First-principles data

When SiPN3 [Pmn21] is calculated with diffusion Monte Carlo on cohesion (with LDA's fixed nodes), the E_coh (DMC) is 5.286 eV/atom.
When B2O3 [Cc] is calculated with diffusion Monte Carlo on cohesion (with LDA's fixed nodes), the E_coh (DMC) is 6.63 eV/atom. Experimentally, B2O3 (phase not stated) has a cohesive energy of 748.81 kcal/mol (single crystal, 0 K).
When sodium silicide [C2/c] is calculated with diffusion Monte Carlo on cohesion (with LDA's fixed nodes), the E_coh (DMC) is 2.91 eV/atom.
We ran diffusion Monte Carlo on cohesion (with LDA's fixed nodes) on LiSb3O4Cl2 [Amm2] and found that its E_coh (DMC) is 3.82 eV/atom.